r2SCAN+rVV10 gives LaPSe4 (#11) a modulus of rigidity of 8.1 GPa, an E of 21.8 GPa, a Poisson ratio of 0.34, a crystal density of 4.69 g/cm3, a K of 18.8 GPa and an elastic anisotropy (universal index) of 4.2.

rSCAN predicts that Pb7Si (#215) has a ΔHf of 0.26 eV/atom.

PET-OMAD-S (machine-learned potential) gives CuAgSb (#216) a Hill shear modulus of 20.54 GPa, a VRH-averaged elastic modulus E of 57.09 GPa, an elastic constant C11 of 108.1 GPa, an elastic constant C12 of 75.31 GPa, an elastic constant C44 of 23.89 GPa and a polycrystalline Poisson's ratio ν (Hill average) of 0.390.

HSE06+D3(BJ) gives Se_Pt (q = 0) (site 1 of 3) in ordered PtS0.8Se1.2 (#164) (vs. pure elements, 45 atoms/cell) (remark: doubtful: it includes the strain energy of another functional's geometry) a formation enthalpy of 2.05 eV.

r2SCAN+rVV10 predicts that RhGe2Te2Se2 (#12) has a K0 of 46 GPa.

r2SCAN+rVV10 shifted to the HSE06 gap predicts that PuAgKS3 (#63) has a n∞ of 2.62, an electronic part of the relative permittivity (εel) of 6.89, a refractive index at 589 nm of 3.49, a double refraction at long wavelengths of 0.558, a birefringence Δn at 589 nm of 1.760 and a photon energy at which the direct absorption coefficient reaches 1 μm⁻¹ of 1.67 eV.

PET-OMAD-S+D3(BJ) (machine-learned potential) gives Sr3SbBr3 (Pm-3m) a lowest q = 0 optical phonon frequency ν_opt (minus sign if imaginary) of 34.96 1/cm, an average lattice thermal conductivity at 300 K of 1.964 W/(m·K) and a directionally averaged lattice thermal conductivity at 300 K without isotope scattering of 1.973 W/(m·K).

r2SCAN+rVV10 with HSE06 band edges predicts that Br_Se in ScAgP2Se6 (#163) has an emission linewidth at 300 K for electron capture by the 0 charge state of 0.48 eV.